NiPt$_3$B$_2$ (space group Pm) by r²SCAN → elastic stiffness constant C$_{44}$ 63.3 GPa, elastic stiffness constant C$_{55}$ 122 GPa, elastic stiffness constant C$_{66}$ 74.2 GPa, elastic stiffness constant C$_{15}$ -5.4 GPa, elastic stiffness constant C$_{25}$ -3.5 GPa, elastic stiffness constant C$_{35}$ -20.9 GPa
BaAu$_4$Ga$_2$Al (space group R-3m) by r²SCAN → electronic density of states at the Fermi level N(E$_F$) 0.28 per eV per atom
TeSe$_3$O (space group P1), N$_{\mathrm{O}}$, site 1a at 0.33 0.8 0.02 by HSE (remark: further charges may be stable) → acceptor level (0/1-) above E$_v$ 0.26 eV, acceptor level (0/1-) below E$_c$ 1.58 eV
AuBi2 (space group Pa-3) by r2SCAN+rVV10 → R at λ = 450 nm 68 %, R at λ = 550 nm 65 %, R at λ = 633 nm 70 %, R at λ = 650 nm 71 %
Y$_2$MgBi (space group P4/mmm) by r2SCAN+rVV10 → formation energy -0.55 eV atom⁻¹
Bi$_2$SiTe$_5$ (space group C2/m) by r2SCAN+rVV10 → formation energy -0.16 eV atom⁻¹
alpha-AlF$_3$ by r2SCAN + SOC → valence-band spin splitting Δ$_v$ 0.00 meV, VB spin-splitting coefficient α 0.00 eV Å, conduction band spin-splitting energy 0.00 meV, k-linear conduction-band spin-splitting coefficient 0.00 eV Å
Ag$_3$In$_2$(AsO$_4$)$_3$ (space group C2/c) by HSE → calculated minimum vertical gap between the valence and conduction bands 1.93 eV, calculated band gap including spin-orbit coupling 1.85 eV
AuYTe$_2$ (space group R3m), on the lattice of AgYTe2 by HSE06+D3(BJ) (remark: without LO-TO splitting) → maximum zone-center phonon frequency (no LO-TO splitting) 225 cm^-1
Y$_3$Ir$_8$In (space group R3m) by r²SCAN → resistivity × MFP, worst axis 15.7 ×10⁻¹⁶ Ω m²
γ-TeO$_2$, +2% uniaxial strain along [001] by mBJ → onset energy of strong light absorption (abs. coeff. 10/μm) 4.431 eV, optical reflectivity at a wavelength of 589 nm 11.51 %, real refractive index (589 nm) 2.027, k at 589 nm 0.000, real refractive index (193 nm) 2.190, k at 193 nm 0.963 [measured: unstrained TeO2 (amorphous): refractive index = 2.2 (at 589 nm)]
CsPr(SO$_4$)$_2$ (space group Pnna) by r²SCAN → minimum S–O interatomic distance 1.48 Å, minimum Pr–O interatomic distance 2.47 Å, minimum Cs–O interatomic distance 3.17 Å
NiIrF$_6$ (space group P-31c) by r2SCAN+U → effective DOS N$_v$ (T = 300 K) 7.6e+20 per cm³, splitting between the top valence band and the next same-spin band 0.00 eV, splitting between the highest spin-up and highest spin-down valence states 0.15 eV
HgSn$_3$SbP (space group P2$_1$/m) by r2SCAN+rVV10 → resistivity × MFP, worst axis 37.4 ×10⁻¹⁶ Ω m²
PtIn$_2$ (110)/rhombohedral LaAlO$_3$ (10-14) interface by r2SCAN+rVV10 with HSE06 band edges (remark: this method failed a lab check: a barrier's change between two metals on one substrate) → φ$_{Bn}$ 1.42 eV, φ$_{Bp}$ 3.82 eV
BaTeSe$_2$ (space group C2/c) by MGGAC → calculated band gap 0.96 eV